r2SCAN meta-GGA gives CeBeSc2N4 in Cmcm a mean net atomic charge of Ce from Bader analysis of 2.03 e, a mean net atomic charge of Be from Bader analysis of 1.69 e, a mean net atomic charge of Sc from Bader analysis of 1.89 e and a mean net atomic charge of N from Bader analysis of -1.88 e.
r2SCAN meta-GGA predicts that WO3 in P-421m (remark: signs depend on the cell's orientation) has a second-harmonic generation coefficient d14 of -0.44 pm/V.
r2SCAN meta-GGA predicts that PdIn4Ga in I41/amd has an average volume per atom of 23.1 Å³ per atom.
r2SCAN+rVV10 gives HgIn4As4Se in R3m an incompressibility of 58 GPa.
r2SCAN with hybrid band edges predicts that a-Si0.8Sc0.2O1.9 deposited on 4H-SiC (remark: a learned potential made the glass; this method failed a lab check: barrier for electrons) has a conduction band offset E_c(insulator) − E_c(semiconductor) of 2.89 eV.
r2SCAN shifted to the HSE06 gap predicts that Na2SrEuF8 in I-4m2 has a refractive index n (λ → ∞) of 2.20, an electronic part of the relative permittivity (ε_el) of 4.85, a refractive index at 589 nm of 1.38, a long-wavelength birefringence of 0.373, a Δn(589 nm) of 0.307 and an E_onset (direct absorption, α = 1/μm) of 0.79 eV.
r2SCAN+rVV10 gives BaGa2SnS6 in C2/c an EFG tensor eigenvalue V_zz for Ba of 7.65 ×10²¹ V/m², an EFG asymmetry parameter η at the Ba site of 0.20, a magnitude of the Ba quadrupole coupling constant of 43.6 MHz, a frequency of the uppermost Ba NQR line of 22.0 MHz, an EFG tensor eigenvalue V_zz for Ga of 1.54 ×10²¹ V/m² and an EFG asymmetry parameter η at the Ga site of 0.87.
r2SCAN + SOC gives Ag5IO6 in R-3c a spin splitting ΔE_VB of 0.00 meV, a VB spin-splitting coefficient α of 0.00 eV Å, a spin splitting Δ_CB of 0.00 meV and a conduction-band spin-splitting coefficient α of 0.00 eV Å.
r2SCAN+rVV10 gives Cmcm YSi(111) deposited on I4/mcm BaTe2(100) a shortest nearest-neighbour distance across the interface of 2.59 angstrom and an interface dipole of -0.27 eV.
r2SCAN meta-GGA gives LiHg2BSe4 in I-4 (-1.5% biaxial strain in the (001) plane) (remark: doubtful) a static relative permittivity of 16.2.
r2SCAN+rVV10 predicts that P63/mmc Nb2AlC(0001) deposited on R-3 Y6WO12(11-20) has a shortest nearest-neighbour distance across the interface of 2.12 angstrom and an interface dipole of 3.83 eV.
r2SCAN+rVV10 gives TaBS in R-3m a reflectance dip wavelength of 500 nm and a reflectivity at the bottom of the spectral dip of 35 %.